| Crystal | Space group | Case | Theory | Calculated electronic band gap [eV] |
|---|---|---|---|---|
| Cu2InAlSe4 | I-42m | (100) surface, 8.5 Å film | DFT-r2SCAN | 0.67 |
| Hf2NbTe6 | #163 | - | HSE06+D3(BJ) | 0.00 |
| Ti4GaC3 MAX phase | - | - | DFT-r2SCAN | 0.00 |
| Mo3RuBe8 | P3m1 | - | DFT-r2SCAN | 0.00 |